Calculated properties

formula	symmetry	method	remark	result
CaCeBr6	C2/m	r2SCAN+rVV10 shifted to the HSE06 gap	-	calculated onset above band gap 0.20 eV; onset of direct absorption at 10 per μm 2.65 eV; direct absorption at 589 nm 0.00 per μm; efficiency of an ideal solar cell 0.5 μm thick by direct absorption 11.3 %
CrCo7	P-6m2	r²SCAN	doubtful	magnetic moment 1.01 μB per atom
K3GdSb2O6	P-3m1	r²SCAN	-	magnetisation 0.36 T
NbFe4Pt	F-43m	r²SCAN	-	sizes of spin moments (with spin-orbit coupling, Nb) 0.81 μB; sizes of spin moments (with spin-orbit coupling, Fe) 2.60 μB; sizes of spin moments (with spin-orbit coupling, Pt) 0.26 μB; net spin moment (with spin-orbit coupling) 9.20 μB per formula unit